Mg2Ni3P in R-3m; r²SCAN; conventional cell volume (hexagonal axes, Z = 3): 226.3 Å³; volume per atom: 12.57 Å³
rhombohedral SeSi₂Zn in R3m; r²SCAN; volume of the conventional unit cell (hexagonal axes): 257.0 Å³; number of atoms in the cell: 12; volume per atom: 21.42 Å³
tetragonal CrF₆Ni in I4/m; r2SCAN+U; unit cell volume (16 atoms): 210.2 Å³; volume per atom: 13.14 Å³
tetragonal BaCu₉Ga₄ in I4/mcm; r²SCAN; conventional cell volume (Z = 4): 826.6 Å³; volume per atom: 14.76 Å³
trigonal O₆SnSrW in P312; MACE-MPA-0 (machine-learned potential); unit-cell volume: 137.0 Å³; number of atoms in the cell: 9; volume per atom: 15.22 Å³
orthorhombic ordered Ga₀.₂₅Al₀.₇₅N in Pmn2₁; HSE; volume of the conventional unit cell: 169.9 Å³; number of atoms in the cell: 16; volume per atom: 10.62 Å³
monoclinic AsSc₆Se₅ in C2/m; PET-OMat-S (machine-learned potential); unit cell volume: 496.9 Å³; number of formula units Z: 2; volume per atom: 20.70 Å³
monoclinic Mg₂OS in Cm; SevenNet-l3i5 (machine-learned potential); unit cell volume: 265.2 Å³; number of atoms in the cell: 16